First-principles data

crystal, symmetry, theory, remark, result
zinc-blende MnO, -, HSE06, other calculations of this phase find no net moment, magnetic moment 5.0 μB/formula unit
V₄MnNi₁₀, Immm, r²SCAN, -, magnetic moment per formula unit 0.00 μB
EuCuSn₂, Cmcm, r²SCAN, -, net moment m per formula unit 0.00 Bohr magnetons
Y₇NbPd₄₀Sn₈, I4/mmm, r²SCAN, -, magnetic moment 0.00 μB/formula unit
CuS₂BrO₈, C2/m, r²SCAN+rVV10, -, magnetic moment 0.04 μB/formula unit
FrH, Fm-3m, r²SCAN+rVV10, -, total spin moment 0.00 μB/formula unit
FeCo₆Sb, P4/mmm, LDA, another spin order may be lower, magnetic moment 8.31 μB/formula unit
beta-Co2As2O7, C2/m, r²SCAN, -, magnetic moment 0.00 μB/formula unit
FeCo₇, Fm-3m, r²SCAN, -, net magnetic moment 15.48 μB per formula unit
HfVO₄, I4₁md, HSE06, -, total spin moment 1.00 μB per formula unit
hexagonal perovskite RbNiCl₃, -, PBE+U, other calculations of this phase find no net moment, magnetic moment 2.0 μB/formula unit
double perovskite La₂MgTiO₆, -, r²SCAN, -, total magnetic moment 0.00 μB/formula unit
CeRu₄Al₃, Im-3m, r²SCAN, -, magnetic moment 0.00 μB per formula unit
Li2FeF4, P4122, r²SCAN, another spin order may be lower, net moment 4.00 μB/formula unit
Ti₃CoNi₂, P4/mmm, r²SCAN, -, magnetic moment 0.1 μB/formula unit
Ba₄GaO, P2₁/m, r²SCAN, -, total magnetic moment per formula unit 0.00 μB